Calculated properties

[a learned potential] amorphous As52Se48: density = 4.282 g/cm³, number density = 33.544 atoms/nm³, mean coordination = 2.531